DFT results

| compound | symmetry | method | result |
|---|---|---|---|
| BaCd11 | I4_1/amd | DFT-r2SCAN | unit cell volume 1128 Å³; number of atoms in the cell 48; volume per atom 23.51 Å³ |
| SnGeSe4 | P4_122 | DFT-r2SCAN | volume of the unit cell 605.3 Å³; number of formula units Z 4; volume per atom 25.22 Å³ |